DFT results

Task: estimate the PET-OMat-S (machine-learned potential) result for orthorhombic ScLuCsCAs (Pmm2, #25).
Answer: cell volume 156.2 Å³, number of formula units Z 1 and volume per atom 31.24 Å³

Task: estimate the HSEsol result for hexagonal Mo3KS3 (P6_3/m, #176).
Answer: unit-cell volume 291.5 Å³ and number of formula units Z 2

Task: estimate the SevenNet-l3i5 (machine-learned potential) result for monoclinic ordered CoGe0.5Si0.5 (P2_1, #4).
Answer: unit-cell volume (8 atoms) 93.48 Å³

Task: estimate the r2SCAN meta-GGA result for TaRhNiCu (I-4m2).
Answer: unit cell volume 106.0 Å³ and number of formula units Z 2